HSE gives Fe₃CoO₆ (#8) a unit cell volume of 217.8 Å³ and a number of atoms in the cell of 20.
r2SCAN+rVV10 gives LaSb₃ (#221) a unit cell volume (Z = 1) of 111.4 Å³.
PET-MAD-S 1.6 (machine-learned potential) predicts that AuRuHfMg (#216) has a unit cell volume of 270.8 Å³, a number of atoms in the cell of 16 and a volume per atom of 16.92 Å³.
r²SCAN predicts that TiNi3H (Pm-3m) has a unit cell volume of 48.35 Å³ and a number of atoms in the cell of 5.
r²SCAN gives SnCdF₆ (#148) a unit cell volume (hexagonal axes) of 359.5 Å³ and a number of atoms in the cell of 24.
r²SCAN predicts that Al₃RhCa₂ (#194) has a unit cell volume (12 atoms) of 236.3 Å³.
rev-vdW-DF2 gives GeSi₂C₂ (#160) a unit cell volume (hexagonal axes, 30 atoms) of 390.7 Å³.
r²SCAN gives Sn₁₄Ni₁₆Zr₁₅Sb₂ (#8) a unit cell volume (94 atoms) of 1820 Å³ and a volume per atom of 19.36 Å³.
r²SCAN gives In₅Ni₂Zr (#139) a unit cell volume of 299.0 Å³ and a number of formula units Z of 2.
GGA-PBEsol gives nickel(II) nitrate (#2) a unit cell volume (Z = 4) of 479.9 Å³.
GGA-PBEsol gives Sr₂P (#166) a unit cell volume (hexagonal axes, Z = 3) of 366.3 Å³.
PET-OMAD-S+D3(BJ) (machine-learned potential) gives Zn₅Hg₂MgS₈ (#156) a unit cell volume of 326.5 Å³ and a number of formula units Z of 1.
PET-MAD-S 1.6 (machine-learned potential) predicts that ZrTaTi2Si4 (Cmmm) has a unit cell volume (Z = 2) of 252.8 Å³.
PET-OMat-S (machine-learned potential) gives Gd₂CN₂O₂ (#164) a unit cell volume of 103.7 Å³ and a number of formula units Z of 1.
rigid-ion Morse (force field) predicts that CoNd₂O₄ (#69) (remark: not the ground state) has a unit cell volume of 380.4 Å³ and a number of formula units Z of 4.
r²SCAN gives GeIr₂O₅ (#2) a unit cell volume (Z = 10) of 851.2 Å³.
r2SCAN+D3(BJ) gives C₂₂H₁₂O₂ (#1) a unit cell volume of 685.9 Å³ and a number of formula units Z of 2.
GGA-PBEsol predicts that Ti₂TaN₃ (#186) has a unit cell volume (12 atoms) of 146.0 Å³.
r²SCAN predicts that Ni₄NaAs₃ (#123) has a unit cell volume (8 atoms) of 118.8 Å³.
LDA gives AgLiNaP (#216) a unit cell volume of 246.3 Å³ and a number of atoms in the cell of 16.
GGA-PBEsol gives ZnCd₃S₄ (#25) a unit cell volume (8 atoms) of 186.1 Å³.
GGA-PBEsol predicts that Na₂O₆BrCl (#8) has a unit cell volume of 322.4 Å³ and a number of formula units Z of 2.
r2SCAN+U gives manganese dioxide (#60) a unit cell volume (Z = 4) of 109.4 Å³.
r2SCAN+U gives ZrCu₂TlF₈ (#12) a unit cell volume (Z = 2) of 387.6 Å³.
r²SCAN gives In2Ga2As3Sb (Fmm2) a unit cell volume (32 atoms) of 866.2 Å³ and a volume per atom of 27.07 Å³.
WC predicts that MgAl2Se4 (I-42m) has a unit cell volume of 346.1 Å³ and a number of formula units Z of 2.
r²SCAN predicts that InGa4P2As3 (Imm2) has a unit cell volume of 456.0 Å³ and a number of formula units Z of 2.
GGA-PBEsol gives Ti3C2Si (P63/mmc) a unit cell volume of 140.9 Å³ and a number of formula units Z of 2.
optPBE-vdW predicts that Zn2SbTi3O8 (R-3m) has a unit cell volume (hexagonal axes, 42 atoms) of 502.6 Å³.
GGA-PBEsol predicts that Ni₃Cr (#47) has a unit cell volume of 41.87 Å³, a number of formula units Z of 1 and a volume per atom of 10.47 Å³.
r²SCAN predicts that CoCa₈ (#225) has a unit cell volume (Z = 4) of 1383 Å³ and a volume per atom of 38.41 Å³.
GGA-PBEsol gives Zn₂Pd₄La (#139) a unit cell volume of 233.7 Å³ and a number of atoms in the cell of 14.